Simulation summary

HSE06+SOC run on GaP/Ga0.5625Al0.4375P, strained to GaP (001) finished: CBM of Ga0.5625Al0.4375P relative to GaP = -0.257 eV, VBM of GaP relative to Ga0.5625Al0.4375P = 0.255 eV, calculated bandgap of GaP = 2.218 eV, calculated bandgap of Ga0.5625Al0.4375P = 2.216 eV
HSE06+SOC run on In0.5Al0.375Ga0.125As/Ga0.625In0.375As, strained to InP (001) finished: CBM of Ga0.625In0.375As relative to In0.5Al0.375Ga0.125As = -0.347 eV, VBM of In0.5Al0.375Ga0.125As relative to Ga0.625In0.375As = -0.246 eV, calculated bandgap of In0.5Al0.375Ga0.125As = 1.19 eV, calculated bandgap of Ga0.625In0.375As = 0.602 eV
HSE06+SOC run on Ge0.90625Si0.09375/Ge, strained to Ge (001) finished: CBM of Ge relative to Ge0.90625Si0.09375 = -0.000428 eV, VBM of Ge0.90625Si0.09375 relative to Ge = -0.0603 eV, calculated bandgap of Ge0.90625Si0.09375 = 0.776 eV, calculated bandgap of Ge = 0.716 eV
HSE06+SOC run on AlAs/Ga0.75Al0.25As, strained to GaAs (110) finished: CBM of Ga0.75Al0.25As relative to AlAs = 0.091 eV, VBM of AlAs relative to Ga0.75Al0.25As = -0.436 eV, calculated bandgap of AlAs = 1.969 eV, calculated bandgap of Ga0.75Al0.25As = 1.624 eV
HSE06+SOC run on In0.5625Al0.4375As0.375Sb0.625/In0.375Al0.625As0.375Sb0.625 on GaSb(001) finished: CBM of In0.375Al0.625As0.375Sb0.625 relative to In0.5625Al0.4375As0.375Sb0.625 = 0.205 eV, VBM of In0.5625Al0.4375As0.375Sb0.625 relative to In0.375Al0.625As0.375Sb0.625 = 0.122 eV, calculated bandgap of In0.5625Al0.4375As0.375Sb0.625 = 0.865 eV, calculated bandgap of In0.375Al0.625As0.375Sb0.625 = 1.192 eV
HSE06+SOC run on Mg0.6875Hg0.3125Te/MgTe, strained to Hg0.625Zn0.375Te (001) finished: CBM of MgTe relative to Mg0.6875Hg0.3125Te = 0.921 eV, VBM of Mg0.6875Hg0.3125Te relative to MgTe = 0.467 eV, calculated bandgap of Mg0.6875Hg0.3125Te = 1.63 eV, calculated bandgap of MgTe = 3.02 eV
HSE06+SOC run on Ge/Ga0.5625Al0.4375As, strained to GaAs (110) (remark: this method failed a lab check: barrier for electrons) finished: CBM of Ga0.5625Al0.4375As relative to Ge = 0.334 eV
HSE06+SOC run on InP/GaP0.4375Sb0.5625 on In0.5625Al0.4375As(001) finished: CBM of GaP0.4375Sb0.5625 relative to InP = 0.378 eV, VBM of InP relative to GaP0.4375Sb0.5625 = -0.768 eV, calculated bandgap of InP = 1.355 eV, calculated bandgap of GaP0.4375Sb0.5625 = 0.965 eV
HSE06+SOC run on Ga0.5625Al0.4375As/AlP0.1875As0.8125, strained to AlP0.75Sb0.25 (001) finished: CBM of AlP0.1875As0.8125 relative to Ga0.5625Al0.4375As = -0.367 eV, VBM of Ga0.5625Al0.4375As relative to AlP0.1875As0.8125 = 0.416 eV, calculated bandgap of Ga0.5625Al0.4375As = 1.925 eV, calculated bandgap of AlP0.1875As0.8125 = 1.975 eV
HSE06+SOC run on Al0.75In0.25As/Ga0.25Al0.75As, strained to In0.75Ga0.25P (110) finished: CBM of Ga0.25Al0.75As relative to Al0.75In0.25As = 0.00878 eV, VBM of Al0.75In0.25As relative to Ga0.25Al0.75As = -0.0510 eV, calculated bandgap of Al0.75In0.25As = 1.94 eV, calculated bandgap of Ga0.25Al0.75As = 1.90 eV
HSE06+SOC run on Hg0.375Zn0.4375Cd0.1875S/ZnSe0.9375S0.0625, strained to GaAs (001) finished: CBM of ZnSe0.9375S0.0625 relative to Hg0.375Zn0.4375Cd0.1875S = 0.955 eV, VBM of Hg0.375Zn0.4375Cd0.1875S relative to ZnSe0.9375S0.0625 = -0.335 eV, calculated bandgap of Hg0.375Zn0.4375Cd0.1875S = 1.720 eV, calculated bandgap of ZnSe0.9375S0.0625 = 2.340 eV
HSE06+SOC run on Al0.875Ga0.125As0.3125P0.6875/Ga0.25Al0.75P, strained to AlAs0.125P0.875 (110) finished: CBM of Ga0.25Al0.75P relative to Al0.875Ga0.125As0.3125P0.6875 = 0.0294 eV, VBM of Al0.875Ga0.125As0.3125P0.6875 relative to Ga0.25Al0.75P = 0.163 eV, calculated bandgap of Al0.875Ga0.125As0.3125P0.6875 = 2.03 eV, calculated bandgap of Ga0.25Al0.75P = 2.22 eV